First-principles data

* Hf5ZnSb2 (space group I4/mcm): DFT (r2SCAN) unit-cell volume (Z = 4) 658.2 Å³